Computed values

Q: What does r2SCAN+rVV10 give for a (011)-oriented surface of Cs3HgCl5 (#62) (Cl termination above Cl and Hg)?
A: The outer atoms move out from slab middle (Cl) is -0.48 Å.

Q: What does r2SCAN give for a (100)-oriented surface of LaRhSi3 (#107) (LaRhSi3 termination above LaRhSi3)?
A: The outer atoms move out from slab middle (La) is -0.09 Å and the outer atoms move out from slab middle (Rh) is -0.10 Å.

Task: estimate the r2SCAN+U result for a (011)-oriented surface of MnTaO4 (#13) (O termination above Mn).
Answer: outer atoms move out from slab middle (O) -0.11 Å

Task: estimate the r2SCAN result for a (010)-oriented surface of NiPd4Al (#65) (2 Pd termination above NiAl).
Answer: outer atoms move out from slab middle (Pd) 0.00 Å

Q: What does r2SCAN+rVV10 give for the (110) surface of AgHg2InSe4 (I-42m) (ending in half a plane of Hg2Se2 over AgInSe2)?
A: The outer atoms move out from slab middle (Se) is 0.16 Å and the outer atoms move out from slab middle (Hg) is -0.99 Å.

Q: What does r2SCAN give for a (120)-oriented surface of SrCu3O4 (#65) (SrCu3O4 termination above SrCu3O4)?
A: The outer atoms move out from slab middle (O) is -0.01 Å, the outer atoms move out from slab middle (Cu) is -0.03 Å and the outer atoms move out from slab middle (Sr) is -0.12 Å.

Task: estimate the r2SCAN result for a (100)-oriented surface of Y5Si4 (#62) (Si termination above 2 Y).
Answer: outer atoms move out from slab middle (Si) -0.11 Å

Task: estimate the r2SCAN result for the (100) surface of BaAl2Ge2 (Pnma) (ending in half a plane of Ba over Ge).
Answer: outer atoms move out from slab middle (Ba) -0.31 Å

Task: estimate the r2SCAN result for a (001)-oriented surface of RuZn3 (#139) (half a plane of Zn termination above Zn).
Answer: outer atoms move out from slab middle (Zn) -0.22 Å

Q: What does r2SCAN+rVV10 give for a (131)-oriented surface of La6AsTe3S2 (#12) (3 La termination above AsTe3S2)?
A: The outer atoms move out from slab middle (La) is -0.22 Å.

Task: estimate the r2SCAN result for a (10-1)-oriented surface of Hf6C5 (#12) (Hf6C5 termination above Hf6C5).
Answer: outer atoms move out from slab middle (Hf) -0.08 Å and outer atoms move out from slab middle (C) 0.00 Å

Task: estimate the r2SCAN result for a (10-14)-oriented surface of ScIn(BO3)2 (#148) (2 O termination above ScInB2O2).
Answer: outer atoms move out from slab middle (O) -0.04 Å

Q: What does r2SCAN give for a (20-1)-oriented surface of Li4Ca2MgSi2N6 (#12) (Li2Si termination above 2 N)?
A: The outer atoms move out from slab middle (Si) is -0.44 Å and the outer atoms move out from slab middle (Li) is -0.07 Å.

Q: What does r2SCAN+rVV10 give for a (010)-oriented surface of SnGeS3 (#14) (S termination above Sn)?
A: The outer atoms move out from slab middle (S) is 0.04 Å.

Task: estimate the r2SCAN result for a (10-10)-oriented surface of CrSi2-type TaGe2 (half a plane of Ta termination above 2 Ge).
Answer: outer atoms move out from slab middle (Ta) -0.47 Å

Task: estimate the r2SCAN result for a (110)-oriented surface of Hf2Pt3 (#139) (Hf2Pt3 termination above Hf2Pt3).
Answer: outer atoms move out from slab middle (Hf) -0.04 Å

Q: What does r2SCAN give for a (100)-oriented surface of Ba2ZrF8 (#62) (Ba termination above 2 F)?
A: The outer atoms move out from slab middle (Ba) is -0.71 Å.

Q: What does r2SCAN give for a (100)-oriented surface of Y2P4O13 (#20) (half a plane of O termination above 2 O)?
A: The outer atoms move out from slab middle (O) is 0.35 Å.

Task: estimate the r2SCAN result for a (010)-oriented surface of double perovskite Sr2CaTeO6 (O termination above O and SrO).
Answer: outer atoms move out from slab middle (O) -0.36 Å

Task: estimate the r2SCAN result for a (0001)-oriented surface of Zr5Sn3Si (#193) (half a plane of Zr2Si termination above Zr3Sn3).
Answer: outer atoms move out from slab middle (Zr) -0.21 Å and outer atoms move out from slab middle (Si) -0.31 Å

Task: estimate the r2SCAN result for the (10-11) surface of Ca3Pd2 (R-3) (ending in Pd over Ca).
Answer: outer atoms move out from slab middle (Pd) -0.22 Å

Task: estimate the r2SCAN+rVV10 result for a (001)-oriented surface of K3AsS4 (#62) (half a plane of S termination above 2 K, KS, 2 S, As, As, 2 S, KS, 2 K and 2 S).
Answer: outer atoms move out from slab middle (S) 0.12 Å

Q: What does r2SCAN give for a (100)-oriented surface of Tb2Cu2In (#127) (Tb termination above Cu)?
A: The outer atoms move out from slab middle (Tb) is -0.17 Å.

Q: What does r2SCAN give for a (01-12)-oriented surface of LuCuO2 (#166) (O termination above LuCu)?
A: The outer atoms move out from slab middle (O) is -0.12 Å.